YAg2Sn2 [I4/mmm]
functional: r2SCAN
number of electrons in occupied 4d states per Y atom: 2.1
normalized first moment of the occupied Y 4d projected density of states about EF: -2.28 eV
number of electrons in occupied 4d states per Ag atom: 9.8
normalized first moment of the occupied Ag 4d projected density of states about EF: -5.47 eV
number of electrons in occupied 5s states per Sn atom: 1.4
normalized first moment of the occupied Sn 5s projected density of states about EF: -8.19 eV

CsNa4Hg3F12 [Im-3]
functional: r2SCAN
number of electrons in occupied 5p states per Cs atom: 5.9
normalized first moment of the occupied Cs 5p projected density of states about EF: -5.55 eV
number of electrons in occupied 5d states per Hg atom: 9.7
normalized first moment of the occupied Hg 5d projected density of states about EF: -4.86 eV
number of electrons in occupied 2p states per F atom: 5.7
normalized first moment of the occupied F 2p projected density of states about EF: -2.48 eV

RhAu5 [Cm]
functional: r2SCAN
number of electrons in occupied 4d states per Rh atom: 8.4
normalized first moment of the occupied Rh 4d projected density of states about EF: -1.88 eV
number of electrons in occupied 5d states per Au atom: 9.7
normalized first moment of the occupied Au 5d projected density of states about EF: -4.26 eV

C11H18Cl3N3O3 [Pc]
functional: r²SCAN+rVV10
number of electrons in occupied 2p states per C atom: 2.6
occupied C 2p band center relative to the valence band maximum: -5.00 eV
number of electrons in occupied 1s states per H atom: 0.7
occupied H 1s band center relative to the valence band maximum: -5.49 eV
number of electrons in occupied 2p states per O atom: 4.7
occupied O 2p band center relative to the valence band maximum: -2.63 eV

AsPO5 [P212121]
functional: r2SCAN
number of electrons in occupied 4s states per As atom: 0.6
occupied As 4s band center relative to the valence band maximum: -11.09 eV
number of electrons in occupied 4p states per As atom: 1.2
occupied As 4p band center relative to the valence band maximum: -7.20 eV
number of electrons in occupied 3p states per P atom: 1.1
occupied P 3p band center relative to the valence band maximum: -5.88 eV

C20H10F2N2O2 [P21/c]
functional: r²SCAN+rVV10
number of electrons in occupied 2p states per N atom: 3.5
occupied N 2p band center relative to the valence band maximum: -6.65 eV
number of electrons in occupied 2p states per F atom: 5.2
occupied F 2p band center relative to the valence band maximum: -6.98 eV

Ag2PbPdBr8 [P2/m]
functional: r²SCAN+rVV10
number of electrons in occupied 4d states per Ag atom: 9.8
normalized first moment of the occupied Ag 4d projected density of states about EF: -2.98 eV
number of electrons in occupied 6s states per Pb atom: 2.0
normalized first moment of the occupied Pb 6s projected density of states about EF: -6.82 eV
number of electrons in occupied 6p states per Pb atom: 1.4
number of electrons in occupied 4d states per Pd atom: 8.6

Mg7InGa5 [Imm2]
functional: r2SCAN
number of electrons in occupied 4p states per Ga atom: 2.8
normalized first moment of the occupied Ga 4p projected density of states about EF: -3.37 eV

BaSr7Mn2Ti6O24 [Amm2]
functional: r²SCAN+U
number of electrons in occupied 2p states per O atom: 5.1
occupied O 2p band center relative to the valence band maximum: -2.31 eV

C15H13ClN2OS [P-1]
functional: r²SCAN+rVV10
number of electrons in occupied 2p states per N atom: 3.7
occupied N 2p band center relative to the valence band maximum: -5.09 eV
number of electrons in occupied 3p states per S atom: 4.4
occupied S 3p band center relative to the valence band maximum: -1.12 eV
number of electrons in occupied 3p states per Cl atom: 5.1
occupied Cl 3p band center relative to the valence band maximum: -3.34 eV

C5H10ErNO8 [P21]
functional: r²SCAN+rVV10
number of electrons in occupied 2p states per C atom: 2.2
occupied C 2p band center relative to the valence band maximum: -5.23 eV
number of electrons in occupied 2p states per O atom: 4.7
occupied O 2p band center relative to the valence band maximum: -2.74 eV

Pr2NiCoO6 [R-3]
functional: r²SCAN+U
number of electrons in occupied 5d states per Pr atom: 1.2
occupied Pr 5d band center relative to the valence band maximum: -3.27 eV
number of electrons in occupied 3d states per Ni atom: 8.1
occupied Ni 3d band center relative to the valence band maximum: -3.25 eV
number of electrons in occupied 3d states per Co atom: 6.9
occupied Co 3d band center relative to the valence band maximum: -3.99 eV